Calculated properties

| Compound | Symmetry | Method | Remark | Result |
|---|---|---|---|---|
| HoPtSn | P-62m | DFT (r2SCAN) | metallic, and in good metals electrons carry most of the heat | κe (Wiedemann–Franz, 300 K) 24 W/(m K); ratio of bulk modulus to shear modulus 2.02; longitudinal speed of sound 4.05 km/s; S-wave velocity VS 2.21 km/s; average sound velocity 2.47 km/s; θ_Debye 265 K; lower limit of lattice thermal conductivity 0.61 W/(m K) |
| KMnS2 | C2/c | DFT (r2SCAN) | - | enthalpy of formation -1.14 eV/atom |
| Na2OsF7 | P63mc | DFT (r2SCAN) | - | V/N 13.8 Å³/atom |
| Y2Pd3PtIn2 | P3m1 | DFT (r2SCAN) | - | K0 115 GPa |